Computed values

Task: estimate the DFT (r2SCAN) result for tetragonal NaFe4As2 [P42/mnm].
Answer: unit cell volume (Z = 2) 216.2 Å³ and volume per atom 15.44 Å³

Task: estimate the DFT (LDA) result for Pd2Si [Fm-3m].
Answer: cell volume V (12 atoms) 176.6 Å³